Simulation summary

* Nb2Ba6O11 [P1]: r²SCAN largest Pockels coefficient 1.49 pm/V, largest n3r 12.2 pm/V, largest n3r over the permittivity along the field 0.49 pm/V